DFT results

We ran r²SCAN on ZnScAlO4 (Imma) (at 300 K) and found that its lattice thermal conductivity is 15 W/(m K), its isotopically pure lattice thermal conductivity is 15 W/(m K), its lattice thermal conductivity in 100 nm grains is 8.1 W/(m K), its lattice thermal diffusivity is 5.3 mm²/s, its isochoric heat capacity is 2.85 MJ/(m³ K) and its heat capacity weighted anharmonic linewidth percent of frequency is 1.7. When CdInPS (R3m) (temperature: 300) is calculated with Boltzmann equation in the hybrid HSE06, the mean lattice thermal conductivity in HSE06 at 300 K is 20.1 W/(m K), the lattice thermal conductivity in its worst direction at 300 K by the Boltzmann equation in HSE06 is 19.76 W/(m K), the ratio of the best direction's lattice thermal conductivity to the worst's at 300 K by the Boltzmann equation in HSE06 is 1.03, the mean width of the phonons, as a share of their frequency, at 300 K by the Boltzmann equation in HSE06 is 0.60 % and the share of the lattice thermal conductivity that is tunnelling between modes at 300 K by the Boltzmann equation in HSE06 is 0.25 %.